We ran DFT-r2SCAN on largely disordered Ni3Hf on amorphous HfSiO4 with 7 O/nm² between them (remark: a learned potential made the glass) and found that its work function of the separated electrode is 4.222 eV.
We ran DFT-PBEsol on Hf_Ni in trirutile-type nickel tantalate (on 1 of 4 sublattice sites) and found that its total magnetization of the cell is 4 μB and its largest single-site spin moment (m_max) is 1.265 μB.